Task: estimate the r2SCAN + spin-orbit coupling result for MnCoCuGa (F-43m).
Answer: orbital moments (spins along a, Mn) 0.008 μB, orbital moments (spins along a, Co) 0.054 μB and orbital moments (spins along a, Cu) 0.007 μB